Within HSE06+D3, NdPd₃H₄ (Imm2, no. 44) (remark: 4f moments left out) is found to have a net magnetic moment of 0.00 μB per formula unit.
Within HSEsol, CoPt (Pmma, no. 51) is found to have a total spin moment per formula unit of 2.58 μB.
Within HSE06+D3, Rb2CaSn (P63/mmc) is found to have a net moment of 0.00 μB/formula unit.
ZrTiFeAl₃ (R3m, no. 160) was studied in PBEsol+SOC (remark: another spin order may be lower), where its magnetic moment per formula unit equals 1.53 μB.
FeSiO₂(OH)₂ (Pm, no. 6) was studied in r2SCAN+U, where its total spin moment equals 0.00 μB per formula unit.
Within GGA-PBE, copper(II) sulfate (Cmcm, no. 63) (remark: other calculations of this phase find no net moment) is found to have a total magnetic moment per formula unit of 1.00 μB.
Within r²SCAN, La₂BiTe (R3̄m, no. 166) is found to have a net moment per formula unit of 0.00 μB.
Within r2SCAN+rVV10, RaPtH₃ (C2/c, no. 15) is found to have a total magnetic moment of 0.00 μB/formula unit.
K₂CoF₆ (Fm3̄m, no. 225) was studied in r2SCAN+U, where its net magnetic moment equals 1.00 μB/formula unit.
MgNiO₃ (R3̄, no. 148) was studied in r²SCAN, where its total magnetic moment per formula unit equals 0.00 μB.
Within r²SCAN, YScAs2 (R-3m) is found to have a total spin moment of 0.00 μB per formula unit.
Within r2SCAN+rVV10, Au₃AsS₃ (R3c, no. 161) is found to have a total magnetic moment of 0.00 μB per formula unit.
NaPt₂S₃ (R3̄m, no. 166) was studied in optB86b-vdW, where its magnetic moment equals 0.00 μB per formula unit.
La₃CoSi₃ (C2/m, no. 12) was studied in r²SCAN, where its net moment per formula unit equals 0.00 μB.
Within PBE+U, Li₄NbCu₃O₈ (C2/m, no. 12) (remark: another spin order may be lower) is found to have a total magnetic moment of 3.55 μB/formula unit.
Within r2SCAN+rVV10, GeSi2Te5 (Pc) is found to have a net magnetic moment of 0.00 μB/formula unit.
Within r2SCAN+U, Ba₁₅Cu₈ScO₂₄ (P1, no. 1) (remark: the magnetic order is undecided) is found to have a total spin moment of 1.00 μB per formula unit.
Within r²SCAN, Li₂IrSb (F4̄3m, no. 216) is found to have a total magnetic moment per formula unit of 0.00 μB.
Within GGA-PBEsol, Pb6IrO12 (R-3) is found to have a net moment per formula unit of 0.00 μB.
Within r²SCAN, CrAg8 (I4/mmm) is found to have a magnetic moment per formula unit of 4.48 μB.
Within r²SCAN, KInS2 (P41212) is found to have a net moment per formula unit of 0.00 μB.
Within r2SCAN+rVV10, Na₂CdSe₂ (P2₁2₁2₁, no. 19) is found to have a total spin moment of 0.00 μB/formula unit.
Within TM, NbCo₄Pt (F4̄3m, no. 216) is found to have a total spin moment per formula unit of 5.35 μB.
NaBaSeF (P4/nmm) was studied in r2SCAN+rVV10, where its magnetic moment equals 0.00 μB per formula unit.